Simulation summary

monoclinic CsGaSb2 (space group C2/c) by r2SCAN+rVV10 -> field gradient Vzz (Cs) 3.23 ×10²¹ V/m², field gradient's asymmetry (Cs) 0.30, quadrupole coupling size (Cs) 0.268 MHz, highest NQR line (Cs) 0.057 MHz, field gradient Vzz (Ga) 1.33 ×10²¹ V/m², field gradient's asymmetry (Ga) 0.93
rhombohedral Pm6IrO12 (space group R-3) by r2SCAN -> mean electron mass 28.00 m_e
BrCl (space group Cmcm), -1% biaxial strain in the (100) plane by PBEsol+D4 (remark: doubtful: it relaxed to a cell whose proportions differ from the given one's by over 8%) -> lowest optical phonon at the zone centre (negative if imaginary) 47.10 cm⁻¹
CaAgPO4 (space group Cmcm), (001) surface, ending in half a plane of Ca over O by r2SCAN -> surface energy 0.85 J/m2
orthorhombic CaRuZn3 (space group Cmcm), Mössbauer signal from 99Ru nuclei by r2SCAN -> isomer shift against Ru metal (Ru) -0.17 mm/s, quadrupole coupling (Ru) -0.18 mm/s, field gradient Vzz (Ru) -2.30 ×10²¹ V/m², field gradient's asymmetry (Ru) 0.20
orthorhombic Zn2SiO5 (space group Imm2) by HSE06 -> calculated least direct gap 4.44 eV, calculated band gap with spin-orbit coupling 4.40 eV
tetragonal NbVW (space group P4/nmm) by r2SCAN -> field gradient Vzz (Nb) 0.22 ×10²¹ V/m², field gradient's asymmetry (Nb) 0.00, quadrupole coupling size (Nb) 1.73 MHz, highest NQR line (Nb) 0.289 MHz, field gradient Vzz (V) -1.09 ×10²¹ V/m², field gradient's asymmetry (V) 0.00
triclinic MnV(P2O7)2 (space group P1) by r2SCAN+U -> bulk modulus 59 GPa
monoclinic In2SeS (space group P2/m) by r2SCAN+rVV10 (remark: doubtful: it includes the strain energy of another functional's geometry) -> energy of mixing from InS and InSe in the R-3m structure 2.883 meV/atom
1L-HfSe3/1L-PtS2 by HSE06 with r2SCAN's spin-orbit shift -> calculated lower sheet's gap 2.62 eV, calculated upper sheet's gap 1.05 eV
Y5Pd2Au (space group I4/mcm) by r2SCAN -> net moment 0.08 μB/atom
A15 Nb3Ga(111) by r2SCAN -> surface energy 2.05 J/m2
monoclinic TiCr3C2N2 (space group C2/m), at the lattice parameters of HfCr3C2N2 by rMS-RPBEl -> density of states within about 0.2 eV of the Fermi level 0.434 states/eV per atom
anatase (titanium(IV) oxide), Co(i) by r2SCAN with HSE06 band edges (remark: further charges may be stable) -> emission width at 300 K (hole capture at charge +2) 0.68 eV
orthorhombic NaRhZrO4 (space group Imma), Na(Rh) by r2SCAN with HSE06 band edges (remark: further charges may be stable) -> zero phonon line (electron capture at charge -1) 2.20 eV, relaxation energy (electron capture at charge -1) 0.83 eV, mean phonon energy (electron capture at charge -1) 64 meV, lower bound on the Huang Rhys factor (electron capture at charge -1) 13.0, classical barrier to nonradiative capture (electron capture at charge -1) 0.57 eV, emission peak if radiative (electron capture at charge -1) 1.37 eV
orthorhombic AuAlS2 (space group Pccm) by r2SCAN+rVV10 shifted to the HSE06 gap -> calculated onset above band gap 0.47 eV, onset of direct absorption at 10 per μm 2.86 eV, direct absorption at 589 nm 0.00 per μm, efficiency of an ideal solar cell 0.5 μm thick by direct absorption 9.1 %
tetragonal RbK2ZnH5 (space group I4/mcm) by r2SCAN -> electrons per atom (filled shells, Rb 4p) 6.0, band centre from the valence band top (filled shells, Rb 4p) -10.34 eV, electrons per atom (filled shells, K 3p) 6.0, band centre from the valence band top (filled shells, K 3p) -13.30 eV, electrons per atom (filled shells, Zn 3d) 10, band centre from the valence band top (filled shells, Zn 3d) -5.61 eV
hexagonal YRh6Sb4 (space group P-6m2) by r2SCAN -> absorption of a small sphere in water (400 to 700 nm) 14 μm²/μm³, absorption of a small sphere in water (700 to 1350 nm) 4.9 μm²/μm³
monoclinic AuIn2(100) (space group P21/m), outermost layer In, subsurface In, Au, Au, In, In, In, In and Au by r2SCAN -> tensile surface stress averaged over directions -0.1 N/m
tetragonal YTaFe2Ru2Sn2 (space group P-4m2) by r2SCAN -> calculated band gap 0.00 eV
monoclinic Mg5MnCl12 (space group C2/m) by r2SCAN+U+rVV10 -> energy above hull 1 meV/atom, density 2.50 g/cm³
tetragonal KCoTiO4 (space group I-4) by r2SCAN+U -> electron mass (in the ab plane) 40 m_e
rhombohedral La2MgSnO6 (space group R-3) by r2SCAN -> electron mass (in the ab plane) 1.9 m_e, electron mass (along c) 1.6 m_e
tetragonal BaSrAu2 (space group P4/mmm) by r2SCAN -> unscreened plasma energy of free electrons 4.89 eV, lowest plasmon 9.35 eV, plasmonic quality −ε1/ε2 at 633 nm 0.56, sunlight absorbed by an opaque piece 43 %, daylight through a 10 nm film 60 %, width of hyperbolic range 0.00 eV